{"formula": "cubic MgS(100)/hexagonal GaN(10-10) junction", "xc": "r2SCAN+rVV10 with HSE06 band edges", "valence band offset of the film with respect to the substrate [eV]": 0.0511, "conduction band offset of the film with respect to the substrate [eV]": 0.686}
{"formula": "monoclinic NaAuCl4", "sg": "C2/c", "xc": "SCAN", "calculated minimum direct energy gap [eV]": 2.040}
{"formula": "monoclinic Ba3HfZr2P6", "sg": "C2/m", "xc": "r²SCAN", "mean atomic volume [Å³/atom]": 25}
{"formula": "rhombohedral Co2CrTi3(PO4)6", "sg": "R3", "xc": "r2SCAN+U", "3d-projected electron count per Co site in the occupied bands": 7.1, "normalized first moment of the occupied Co 3d projected density of states about the VBM [eV]": -5.06, "3d-projected electron count per Cr site in the occupied bands": 4.0, "normalized first moment of the occupied Cr 3d projected density of states about the VBM [eV]": -4.14, "3d-projected electron count per Ti site in the occupied bands": 1.9, "normalized first moment of the occupied Ti 3d projected density of states about the VBM [eV]": -5.78}
{"formula": "La2CrN3", "sg": "Immm", "xc": "HSE", "calculated E_gap [eV]": 0.0}
{"formula": "tetragonal Cd4BeTe5", "sg": "I-4", "case": "at 300 K", "xc": "r2SCAN+rVV10", "phonon frequency below which 50% of the heat is carried [cm⁻¹]": 21, "phonon frequency below which 90% of the heat is carried [cm⁻¹]": 50}
{"formula": "tetragonal HgCd3Te4", "sg": "P-4m2", "xc": "r2SCAN and r2SCAN+rVV10", "highest infrared-active longitudinal optical mode frequency [cm⁻¹]": 163}
{"formula": "C14H16O3S", "sg": "P-1", "xc": "r2SCAN+rVV10", "hole effective mass mh* at 2° from [010] [m0]": 2.8, "mh* (2° from a) [m0]": 18}